Computed values

r2SCAN+rVV10 gives FrPaCl6 in R-3m an energy above the ground-state hull of 0.0 meV/atom, a ρ of 3.97 g cm⁻³ and a heat of formation with spin-orbit effects included of -2.274 eV per atom.
r2SCAN with HSE06 band edges predicts that the Si_B defect in β-tin(II) tetraborate (Wyckoff position 4b at (0.12, 0.67, 0.45), most favourable chemical potential limit for the defect) has a formation energy with the Fermi level at midgap of 1.81 eV.
r²SCAN gives KRaBiTeO6 in P4/nmm an E_f of -1.79 eV per atom.
r2SCAN+U gives CrTi5(PO4)6 in P1 an energy above the ground-state hull of 46 meV/atom and a ρ of 3.25 g cm⁻³.
GGA-PBEsol gives Hf2PdN in Cmcm (remark: without LO-TO splitting) a highest Γ-point phonon frequency of 545 cm⁻¹.
r²SCAN gives the (100) surface of L10 CoNi in P4/mmm (ending in half a plane of Co over Ni) a work function Φ of 4.52 eV.
r²SCAN predicts that TiW3B4 in Pmm2 has a cell volume per atom of 10.3 Å³/atom.
GGA-PBEsol predicts that HfRuSi in Pnma has a polycrystalline shear modulus in the Voigt-Reuss-Hill approximation of 90.55 GPa, an E_Hill of 237.3 GPa, a ν_VRH of 0.310, a longitudinal sound velocity v_l (polycrystalline) of 5.474 km/s, a shear sound speed (polycrystalline) of 2.869 km/s and a θ_D from elastic constants of 383.4 K.
r²SCAN gives SrAu9Bi2 in R-3m a ρλ along the worst axis of 21.6 ×10⁻¹⁶ Ω m².
r²SCAN gives ZrPdCuIn in F-43m a spectral position of the reflectivity minimum of 430 nm and a reflectivity at the dip of 37 %.
r²SCAN predicts that CaLa2Ru6P6 in Immm has an EFG tensor eigenvalue V_zz for Ca of -1.39 ×10²¹ V/m², an EFG asymmetry parameter η at the Ca site of 0.18, a Ca quadrupolar coupling magnitude of 1.38 MHz, a highest ν_NQR(Ca) of 0.294 MHz, an EFG tensor eigenvalue V_zz for La of -6.48 ×10²¹ V/m² and an EFG asymmetry parameter η at the La site of 0.23.
r²SCAN predicts that Rb2MnFeH6 in P-3m1 has a magnetic moment of 0.50 μB per atom.
r2SCAN+U gives LiLa4NiO8 in Cmmm a VB1–VB2 splitting in the spin channel of the VBM of 0.03 eV.
r2SCAN+rVV10 gives W3MoSe2S6 in P3m1 (at 600 K) an a-axis κ_ph within one 100 nm crystallite of 28 W/(m K), a κ_L along b in a single 100 nm grain of 28 W/(m K) and a κ_L along c in a single 100 nm grain of 0.21 W/(m K).
GGA-PBEsol predicts that wurtzite CdS in P63mc (+1.5% shear strain between [0001] and [11-20]) has an E_strain of 0.269 meV/atom and a shear stress τ of 0.225 GPa.
HSE gives Cd vacancy in Cd2Sn2AsP3 in C2 (remark: further charges may be stable) a trap level E_t − E_v (+2/+1) of 0.25 eV, a trap depth E_c − E_t (+2/+1) of 0.71 eV, a trap level E_t − E_v (+1/0) of 0.37 eV, a trap depth E_c − E_t (+1/0) of 0.60 eV, a trap level E_t − E_v (0/−2) of 0.49 eV and a trap depth E_c − E_t (0/−2) of 0.48 eV.
r2SCAN+rVV10 gives body-centered tetragonal In(101) deposited on tetragonal PbTiO3(100) (remark: this method failed a lab check: work of separation) an ideal work of separation of 0.65 J/m².
r2SCAN+rVV10 gives Rb5TlCl6 in C2/m an upper limit of the phonon spectrum of 179 cm⁻¹, a maximum longitudinal phonon frequency at the Gamma point of 179 cm⁻¹, an average phonon wavenumber of 94 cm⁻¹, a Debye temperature from the first moment of the phonon density of states of 180 K, a max. phononic bandgap width of 0 cm⁻¹ and an E_ZPE of 17.4 meV/atom.
r²SCAN predicts that Ca2Ni4GaGe3 in P-4m2 has a real part of the relative permittivity at 633 nm of -8.6 and a dielectric loss factor ε″ at 633 nm wavelength of 14.
HSE gives ScInGaAl in Pmmm an E_f of -0.42 eV per atom.
r²SCAN predicts that ZrTiZn4 in F-43m (biaxial ε_∥ = +1.5%, (001) plane) has a ρ of 6.925 g cm⁻³, a mean NN distance of 2.695 Å, a minimum first-shell distance around Ti of 2.970 Å, a d_max from Ti to its first coordination shell of 3.148 Å and a perpendicular strain ε_⊥ along the (001) normal of -0.982 %.
r²SCAN gives erbium oxyselenide in P-3m1 an EFG tensor eigenvalue V_zz for O of -1.95 ×10²¹ V/m², an EFG asymmetry parameter η at the O site of 0.00, an O quadrupolar coupling magnitude of 1.21 MHz, a highest ν_NQR(O) of 0.362 MHz, an EFG tensor eigenvalue V_zz for Se of 6.79 ×10²¹ V/m² and an EFG asymmetry parameter η at the Se site of 0.00.
r2SCAN+U+rVV10 gives HfVBr6 in P-31m (temp. 300 K) a force from third-order IFCs as % of that from second-order IFCs at classical thermal displacements of 20, a % of heat-carrying phonon scattering from 4ph processes of 23 and a coherences' conductivity κ_C as a percentage of total lattice thermal conductivity of 2.
r2SCAN+U gives BaNiNpO6 in C2 (temp. 300 K) a frequency at which the normalised accumulated lattice thermal conductivity reaches 50% of 48 cm⁻¹ and a frequency at which the normalised accumulated lattice thermal conductivity reaches 90% of 140 cm⁻¹.